monoclinic Pb2O3(10-2) on a rhombohedral CaCN2(01-12) substrate was studied in r²SCAN+rVV10, where its interface separation energy equals 0.719 J/m², its d_min (film–substrate) equals 2.29 Å and its interface dipole Δ equals 0.655 eV.
Within r²SCAN+rVV10, R-3 NiTiO3(0001) on R-3m Sb2Te3(0001) is found to have an interface separation energy of 0.50 J/m², a d_min (film–substrate) of 2.88 Å and an interface dipole Δ of 0.40 eV.